DFT results

Calculations on Cs4PuS4 (space group I-42m) with r2SCAN+rVV10 yield an energy above hull of 65 meV/atom, a cohesive energy of 3.62 eV/atom, a density of 4.25 g/cm³ and a formation energy with spin-orbit coupling of -1.505 eV/atom.

Calculations on C7H15NaO7Te (space group P2_1) with r2SCAN+rVV10 yield an energy above hull of 161 meV/atom, a cohesive energy of 4.27 eV/atom, a density of 2.12 g/cm³ and a formation energy with spin-orbit coupling of -0.635 eV/atom.

With r2SCAN+rVV10, we obtain for WO2F2 (space group Cc) an energy above hull of 0.0 meV/atom, a cohesive energy of 5.82 eV/atom, a density of 6.80 g/cm³ and a formation energy with spin-orbit coupling of -2.631 eV/atom.

Calculations on Na3PuBr7 (space group Cm) with r2SCAN+U yield an energy above hull of 65 meV/atom and a density of 3.68 g/cm³.

Calculations on Rb4U3PuS12 (space group Im-3m) with r2SCAN+rVV10 yield an energy above hull of 38 meV/atom, a cohesive energy of 4.69 eV/atom, a density of 5.02 g/cm³ and a formation energy with spin-orbit coupling of -1.614 eV/atom.

With r2SCAN+rVV10, we obtain for K2Pb3Br8 (space group C2/m) an energy above hull of 51 meV/atom, a cohesive energy of 3.08 eV/atom, a density of 4.43 g/cm³ and a formation energy with spin-orbit coupling of -1.243 eV/atom.

Calculations on CaMnGe2O6 (space group C2/c) with r2SCAN+U yield an energy above hull of 0.0 meV/atom and a density of 4.50 g/cm³.

Calculations on PuI2Br6 (space group C2/c) with r2SCAN+rVV10 yield an energy above hull of 53 meV/atom, a cohesive energy of 2.58 eV/atom, a density of 4.73 g/cm³ and a formation energy with spin-orbit coupling of -0.872 eV/atom.

With r2SCAN, we obtain for K2NF7 (space group P-1) an energy above hull of 29 meV/atom, a cohesive energy of 2.68 eV/atom and a density of 2.09 g/cm³.

With r2SCAN+rVV10, we obtain for C3H4LiN7O (space group P-1) an energy above hull of 234 meV/atom, a cohesive energy of 4.62 eV/atom and a density of 1.74 g/cm³.

With r2SCAN, we obtain for TlPdGaF6 (space group P312) an energy above hull of 35 meV/atom, a cohesive energy of 3.78 eV/atom, a density of 5.32 g/cm³ and a formation energy with spin-orbit coupling of -2.170 eV/atom.

Calculations on C19H16N4O (space group Cc) with r2SCAN+rVV10 yield an energy above hull of 196 meV/atom, a cohesive energy of 5.19 eV/atom and a density of 1.35 g/cm³.

Calculations on CsNa5Te3 (space group Cmcm) with r2SCAN+rVV10 yield an energy above hull of 28 meV/atom, a cohesive energy of 2.67 eV/atom, a density of 3.49 g/cm³ and a formation energy with spin-orbit coupling of -1.116 eV/atom.

With r2SCAN, we obtain for NaLiPdSe2 (space group Cmc2_1) an energy above hull of 29 meV/atom, a cohesive energy of 3.32 eV/atom and a density of 4.80 g/cm³.

With r2SCAN, we obtain for SrHf4N6 (space group Cmcm) an energy above hull of 0.0 meV/atom, a cohesive energy of 6.91 eV/atom, a density of 10.24 g/cm³ and a formation energy with spin-orbit coupling of -1.820 eV/atom.

Calculations on Rb2YInCl6 (space group P2_1/c) with r2SCAN+rVV10 yield an energy above hull of 35 meV/atom, a cohesive energy of 3.88 eV/atom and a density of 3.05 g/cm³.